Sb₂AsTeSe (space group C2/m, no. 12); r2SCAN+D3(BJ); volume of the conventional unit cell (Z = 4): 569.1 Å³; volume per atom: 28.46 Å³